compound  space group  method  plasma energy [eV]  root-mean-square Fermi velocity [×10⁵ m/s]  figure of merit ρ_0λ [×10⁻¹⁶ Ω m²]  ħω_p,min [eV]  plasma frequency along the direction where it is highest [eV]  electrical resistivity times electron mean free path (ρ·λ) for transport along the best axis [×10⁻¹⁶ Ω m²]
Zn8Ti3Hf  P3m1  r²SCAN  3.41  3.75  16.9  3.18  3.82  12.8
TiAg2  P4/nmm  r²SCAN  4.94  5.40  13.2  4.49  5.14  12.8